U4Os7Ge6 [Im-3m] by r2SCAN => DOS at E_F with SOC 1.08 per eV per atom
AuZnGe [F-43m] by r2SCAN => DOS at E_F with SOC 0.28 per eV per atom
MgMnRhPt [F-43m] by r2SCAN => DOS at E_F with SOC 0.34 per eV per atom, cohesion energy calculated with SO coupling 4.48 eV per atom
Fe2Pd3Pt2 [C2/m] by r2SCAN => DOS at E_F with SOC 0.59 per eV per atom